Crystal, Space group, Functional, Remark, Enthalpy of formation [eV/atom]
YLa₂Ge₂, "C2/m, monoclinic", r²SCAN, -, -0.8
CsHgAlTe3, C2/c, r²SCAN, -, -0.7
Na₃Br₂Cl, "Immm, orthorhombic", r2SCAN+rVV10, -, -1.9
BiSbS₂F₂, "Pmn2₁, orthorhombic", optB88-vdW, -, -1.5
NiTi₂Sb, "P2₁/m, monoclinic", r²SCAN, -, -0.4
UHSeBr, "R3m, rhombohedral", r2SCAN+rVV10, -, -1.3
SrCaAg, I4mm, r²SCAN, -, -0.2
ZrMnRh2, P4/mmm, r²SCAN, -, -0.8
Zr₂HfS₂Se₄, "P3m1, trigonal", LAK, doubtful: it includes the strain energy of another functional's geometry, -1.6
Al₃AgPt₄La₂, "P-4m2, tetragonal", r²SCAN, -, -1.0
Zr2Nb2CN, P2/m, r2SCAN+D3(BJ), -, -1.0
SnMnLa₂, "R3m, rhombohedral", PET-OMat-S (machine-learned potential), not the ground state, -0.2